1. NaTlAl2(CN2)4 in P21212, #18: r2SCAN shear modulus 36 GPa, modulus of elasticity 95 GPa